Computed values

## orthorhombic PbS (Cmcm), at a pressure of 4 GPa
rev-vdW-DF2 results
remark: doubtful
extinction coefficient κ (λ = 589 nm): 1.515

## L12 Ni₃Mn, lattice fixed to that of Ni₃Pd
PET-OMat-S (machine-learned potential) results
lowest Γ-point phonon frequency excluding acoustic modes (imaginary reported as negative): 186.8 1/cm

## monoclinic Sr₆Sb₂AsP (P2₁/c)
r2SCAN+rVV10 results
heat of formation: -1.28 eV atom⁻¹

## Tl3Co(NO2)6 (Fm-3)
r2SCAN+U results
volume: 14.0 Å^3/atom

## GdPd2In (Fm-3m), (110) surface, 9.5 Å film
DFT (r2SCAN) results
remark: doubtful: it includes the strain energy of another functional's geometry
specific surface energy: 0.93 J/m2

## CuAu-ordered InGaSb2 (P-4m2)
GW (G0W0@HSE06) results
computed bandgap energy: 0.49 eV
measured: Ga0.5In0.5Sb (alloy, F-43m): band gap = 0.34 eV

## stibnite Sb₂S₃
HSE06 + spin-orbit coupling results
intrinsic Seebeck coefficient at 900 K: -515 μV K⁻¹

## NaTaN2 (R-3m)
hybrid DFT (HSE06) results
computed lowest direct bandgap: 2.92 eV
computed Eg^SOC: 2.18 eV
computed lowest direct bandgap including spin-orbit interaction: 2.81 eV